Computed values

With r²SCAN+rVV10, we obtain for Na3SrEu2BiSb2 [Amm2] a hole eff. mass (a direction) of 0.88 m_0 and an effective mass of holes in the c direction of 7.6 m_0. With r²SCAN+rVV10, we obtain for C16H19BrN2O2 [P2_1] a hole eff. mass (a direction) of 7.8 m_0 and a b-axis hole mass mh,b of 8.4 m_0. Calculations on Al2FeSe3S [P1] with r2SCAN yield a b-axis hole mass mh,b of 3.4 m_0 and a hole mass mh at 18 degrees from [10−1] of 42 m_0. With r²SCAN+rVV10, we obtain for Tm2DyTl3Se6 [C2/m] a hole effective mass perpendicular to the ab plane of 0.15 m_0, a b-axis hole mass mh,b of 0.47 m_0 and a hole eff. mass (a direction) of 0.47 m_0. With r2SCAN, we obtain for Ba4InTaO8 [Cmmm] a hole eff. mass (a direction) of 1.7 m_0, an effective mass of holes in the c direction of 2.5 m_0 and a b-axis hole mass mh,b of 2.9 m_0. Calculations on SnZnAg2S4 [I-42m] with r2SCAN yield a hole effective mass in the ab plane of 0.95 m_0 and an effective mass of holes in the c direction of 0.83 m_0. Calculations on SmBO3 [P-1] with r2SCAN yield a hole effective mass mh* at 37° from [100] of 1.6 m_0, a hole effective mass at 43° from the c axis of 2.5 m_0 and an effective hole mass along a direction tilted 27° from the normal to the b–c plane of 11 m_0. Calculations on Al2Si2O7 [C2/c] with r2SCAN yield a b-axis hole mass mh,b of 2.6 m_0, a hole effective mass at 28° from the c axis of 4.8 m_0 and an effective hole mass along a direction tilted 28° from the normal to the b–c plane of 8.2 m_0.